Simulation summary

Task: estimate the r²SCAN result for Mg3TeO6 [R3].
Answer: 50 K vibrational entropy 4 J/(mol K), 100 K vibrational entropy 23 J/(mol K), 200 K vibrational entropy 85 J/(mol K), 298 K vibrational entropy 147 J/(mol K), 600 K vibrational entropy 292 J/(mol K) and 1000 K vibrational entropy 412 J/(mol K)